* Li2UMo2O10 [P-1], electrons: r2SCAN+SOC (remark: The electrons are so heavy that they may hop rather than move in bands, which the calculation assumes) Seebeck coefficient S at T = 300 K and doping concentration 1e+18 cm⁻³ -762 uV/K, Seebeck coefficient S at T = 300 K and doping concentration 1e+19 cm⁻³ -563 uV/K, Seebeck coefficient S at T = 300 K and doping concentration 1e+20 cm⁻³ -364 uV/K, Seebeck coefficient S at T = 300 K and doping concentration 1e+21 cm⁻³ -157 uV/K
* Y2ZrN3 [P-3m1], spin-orbit: if heavy: r2SCAN electrical resistivity of a square nanowire 8 nm wide at 300 K (r2SCAN, with any SOC correction) 36.2 μΩ-cm
* Ga6Ta10B [P-31m]: r2SCAN DOS at E_F with SOC 0.53 per eV per atom
* PtSnGe [F-43m], neutral Ge(Sn), periodic cell with 24 atoms: rSCAN DOS near E_F (about ±0.4 eV) 0.366 states/eV per atom
* Al2B3P4As [R3m]: optB88-vdW calculated E_g^dir 1.434 eV
* Al3CrTa2 [R-3m]: r2SCAN DOS at E_F 0.50 per eV per atom
* Zn2Rh4VHf [P4/mmm]: r2SCAN magnetization M 0.11 Bohr magnetons per atom
* Bi4Ge3O12 [I-43d], V(Ge): r2SCAN with HSE06 band edges N_unpaired (q = +3) 1, N_unpaired (q = +1) 1, N_unpaired (q = 0) 0.00, N_unpaired (q = -1) 1, N_unpaired (q = -2) 0.00
* monoclinic Ni5Ge3 (100) grown on fcc Cu (110), fit 2: r2SCAN+rVV10 W_sep 3.29 J/m2, shortest film–substrate distance 2.30 angstrom, ΔΦ (Ni5Ge3 relative to Cu) 0.285 eV
* monolayer WSSe (S side down) on Ti(10-10): r2SCAN+rVV10 with HSE06 band edges (remark: the sheet didn't stay whole; this method failed a lab check: a barrier's change between two contacts, against spectra) n-type SBH 1.06 eV, p-type SBH 0.873 eV
* Nb2CaO6 [C2/m], +1% (001) biaxial strain, out-of-plane dimension fixed: HSE06 calculated E_g^dir 5.336 eV, energy difference ΔE with respect to the unstrained lattice 2.474 meV per atom, mean in-plane stress σ_∥ (positive = tensile) 2.825 GPa
* LaSbS2Br2 [P2_1/c], O(Br), Wyckoff 4e, fractional coordinates (0.34, 0.18, 0.66), defect formation energy minimized over allowed chemical potentials: r2SCAN+rVV10 with HSE06 band edges defect formation enthalpy with the Fermi energy at midgap 1.15 eV
* cubic TiSrO3: vdW-DF-cx E_f -3.34 eV atom⁻¹ [expt.: formation enthalpy = -398.9 kcal/mol, or -3.46 eV/atom]
* NbLa2AsO8 [I-4m2], +2% (100) biaxial strain, out-of-plane dimension fixed: MACE-MPA-0 (machine-learned potential) energy difference ΔE with respect to the unstrained lattice 10.85 meV per atom, mean in-plane stress σ_∥ (positive = tensile) 5.027 GPa
* SnGaCo [C2/m]: r2SCAN principal EFG component V_zz at the Co site 6.52 ×10²¹ V/m², cobalt electric field gradient (EFG) asymmetry parameter 0.30, abs(C_Q) for Co 66.2 MHz, max. NQR freq. (Co) 14.1 MHz, principal EFG component V_zz at the Ga site -4.77 ×10²¹ V/m², gallium electric field gradient (EFG) asymmetry parameter 0.55
* β-Ga2O3 [C2/m], Ti on Ga's site next to a vacancy of Ga: HSE06 (remark: shallow levels aren't counted) highest stable q 1 e, lowest stable charge state -2 e
* Cr/Ge (110) metal-semiconductor junction: r2SCAN with HSE06 band edges n-type SBH 0.471 eV, p-type SBH 0.182 eV
* SrMoSiO5 [C2/c]: r2SCAN+U compression modulus 131 GPa
* C10H10F2S2 [P-1]: r2SCAN+rVV10 electron effective mass at 19° from the a axis 3.1 m_e, m_e* at 19° from the (010) plane normal 6.1 m_e, electron effective mass m_e* at 4° from the (001) normal 20 m_e
* Ga3Ni2La3 [C2/m]: r2SCAN La 5d projected DOS at the Fermi level (states/eV per La atom) 0.84, La 4f projected DOS at the Fermi level (states/eV per La atom) 0.093, Ni 3d projected DOS at the Fermi level (states/eV per Ni atom) 0.43, Ga 4s projected DOS at the Fermi level (states/eV per Ga atom) 0.041, Ga 4p projected DOS at the Fermi level (states/eV per Ga atom) 0.41
* Cu2HgSiSe4 [Pmn21]: r2SCAN+SOC (remark: The undoped crystal's own electrons and holes change the coefficient by 10 μV/K or more up to 10¹⁹ per cm³ at 600 K and up to 10²⁰ at 900 K, and the second set's often at heavier doping and lower temperature too. Those values, of which some even have their sign reversed, hang on the gap, and on giving electrons and holes the same relaxation time. r2SCAN usually makes a gap too narrow. HSE06 gives these bands a gap of 1.01 eV) undoped a-axis Seebeck coefficient at 300 K -307 uV/K, undoped a-axis Seebeck coefficient at 600 K -170 uV/K, undoped a-axis Seebeck coefficient at 900 K -131 uV/K, intrinsic b-axis thermopower at 300 K -432 uV/K, intrinsic b-axis thermopower at 600 K -223 uV/K, intrinsic b-axis thermopower at 900 K -158 uV/K
* Pt2MnSc [P4/mmm], -3.6% (001) biaxial strain, out-of-plane dimension fixed: WC (remark: doubtful) magnetocrystalline anisotropy energy (MAE, easy axis positive) 0.507 meV per atom, uniaxial magnetocrystalline anisotropy constant K_u (positive for easy axis) 5.647 MJ/m³
* Pd3WTi4 [P4/mmm]: r2SCAN Ti 3d orbital occupancy per atom 2.8, occupied Ti 3d band centre relative to E_F -1.92 eV, W 5d orbital occupancy per atom 5.2, occupied W 5d band centre relative to E_F -2.05 eV, Pd 4d orbital occupancy per atom 9.2, occupied Pd 4d band centre relative to E_F -3.85 eV
* Cu3Ni [I4/mmm]: r2SCAN superconducting Tc (mu* = 0.10) 0.00 K, superconducting Tc (mu* = 0.16) 0.00 K
* Sc3Ir2In3 [P-62m]: r2SCAN+rVV10 theoretical density 9.20 g/cc, energy above the convex hull of competing phases 13 meV per atom, crystal binding energy relative to isolated atoms 5.22 eV atom⁻¹, DOS at E_F 0.59 per eV per atom
* K4Si23 [Pm-3n]: r2SCANh E_f -0.01 eV atom⁻¹
* Al3K4Si3O12Cl [P-43n]: r2SCAN (remark: signs depend on the cell's orientation) piezoelectric matrix element e14 (stress-charge form) -0.01 C m⁻²
* MnIn2SnO6 [R3]: r2SCAN+U mean on-site interatomic force constant (IFC) for Mn 135 N/m, mean on-site interatomic force constant (IFC) for In 259 N/m, mean on-site interatomic force constant (IFC) for Sn 409 N/m, mean on-site interatomic force constant (IFC) for O 190 N/m
* Ba2AgAu3As4 [P-4m2]: r2SCAN principal EFG component V_zz at the Ba site -0.64 ×10²¹ V/m², barium electric field gradient (EFG) asymmetry parameter 0.28, abs(C_Q) for Ba 3.65 MHz, max. NQR freq. (Ba) 1.85 MHz, principal EFG component V_zz at the Ag site 1.02 ×10²¹ V/m², silver electric field gradient (EFG) asymmetry parameter 0.00
* Ga2Mn3NbC2 [P3m1]: r2SCAN fractional change in magnetic moment per fractional change in volume 1.00, bulk modulus 147 GPa
* Cd3LiPS6 [Cc]: r2SCAN cell volume per atom 22.6 A^3/atom
* Zr4Hf2C3P3 [C2/c]: r2SCAN DOS at E_F 0.41 per eV per atom